Formula  Space group  Theory  Electron mobility (μe) in the PD [cm² V⁻¹ s⁻¹]  Photodiode hole mobility μh [cm² V⁻¹ s⁻¹]
YMo2SbO9  C2/c  AMSET (on r²SCAN's bands)  2.9  0.7
Y3ScS6  P2_1/m  AMSET (on r²SCAN's bands)  24.0  28.3